Calculated properties

According to PBEsol, ordered Rb₀.₅K₀.₅H (space group P4/mmm) (remark: doubtful) has a mean linear thermal expansion coefficient at 300 K of 38.58 10⁻⁶/K, a mean Grüneisen parameter at 300 K of 1.177, a heat capacity at constant pressure at 300 K of 40.34 J/(mol K) and an entropy at 298.15 K of 57.54 J/(mol K).
At the PBEsol level, Hf1 Ni2 Sn2 Zr1 (space group P4̄m2) shows a mean linear thermal expansion coefficient at 300 K of 7.981 10⁻⁶/K, a mean Grüneisen parameter at 300 K of 1.563, a heat capacity at constant pressure at 300 K of 142.44 J/(mol K) and an entropy at 298.15 K of 191.94 J/(mol K).